{"compound": "Al1 C1 Mn3(100) slab", "space_group": "Pm3̄m, #221", "system": "Mn₂C termination above MnAl", "method": "r²SCAN", "work function φ [eV]": 4.33}
{"compound": "NaHgPS4", "space_group": "I-4", "method": "GGA-PBEsol", "enthalpy of formation [eV per atom]": -0.47}
{"compound": "Ir4 Ti1 Zn3", "space_group": "I4/mmm, #139", "method": "r²SCAN", "lightness (L*)": 77, "CIELAB red-green coordinate a*": 0.00, "CIE b*": -2, "CIE 1976 a,b chroma": 2}
{"compound": "Al3 La3 Sn2", "space_group": "Cmcm, #63", "method": "r²SCAN", "average interband contribution to Im(ε) in the 800–2500 nm range": 27}
{"compound": "β-Al0.25In0.25Ga1.5O3/β-AlGaO3 on β-Ga2O3(010)", "method": "a dielectric-dependent hybrid + spin-orbit coupling", "remark": "this method failed a lab check: barrier for holes", "valence band discontinuity ΔE_v (positive if higher in the first layer) [eV]": -0.00311}
{"compound": "C1 Rh3 Sc1", "space_group": "Pm3̄m, #221", "method": "SCAN", "magnetization M [μB/atom]": 0.00}
{"compound": "Ge1 In3 Pt4 Y2", "space_group": "P4̄m2, #115", "method": "r²SCAN", "bulk modulus [GPa]": 119}
{"compound": "Lu1 Te2 Tl1", "space_group": "R3̄m, #166", "system": "point defect Va_Lu", "method": "HSE", "(1-/0) thermodynamic transition level above the valence band edge [eV]": 0.00, "(1-/0) thermodynamic transition level below the conduction band edge [eV]": 0.96, "(2-/1-) thermodynamic transition level above the valence band edge [eV]": 0.03, "(2-/1-) thermodynamic transition level below the conduction band edge [eV]": 0.93, "(3-/2-) thermodynamic transition level above the valence band edge [eV]": 0.06, "(3-/2-) thermodynamic transition level below the conduction band edge [eV]": 0.90}
{"compound": "Cr1 Ga1 O6 V2", "space_group": "R3, #146", "method": "HSE", "magnetization M [μB/atom]": 0.00}
{"compound": "amorphous SrTiO3", "system": "interstitial Ag, mean over sites", "method": "HSE", "remark": "this method failed its lab check; a learned potential made the glass", "(1+/2+) thermodynamic transition level above the valence band edge [eV]": 0.94, "(1+/2+) thermodynamic transition level below the conduction band edge [eV]": 3.87, "(0/1+) thermodynamic transition level above the valence band edge [eV]": 3.95, "(0/1+) thermodynamic transition level below the conduction band edge [eV]": 0.86}
{"compound": "27R-SiC", "space_group": "R3m", "system": "B on Si's site, site 3a at 0 0 0.44, in the growth that favours it most", "method": "r2SCAN with HSE06 band edges", "remark": "further charges may be stable", "defect formation energy of the 0 charge state for E_F at the valence band edge [eV]": 2.43, "defect formation energy of the -1 charge state for E_F at the valence band edge [eV]": 2.97}
{"compound": "Co(0001) on YAlO3(001) (orthorhombic perovskite structure)", "method": "r2SCAN+rVV10 with HSE06 band edges", "φ_Bn [eV]": 3.31}